First-principles data

## C46W33 (P321)
DFT (r2SCAN) results
total spin moment: 0.00 μB/formula unit